HfSnO4 (Cmmm), temperature: 300, grain: 20 | Boltzmann equation in PET-MAD, on a structure that the potential relaxed and DFT didn't | orientationally averaged lattice thermal conductivity κ_lat with grain-boundary scattering (d = 20 nm, T = 300 K, ML potential, BTE) 9.57 W/m-K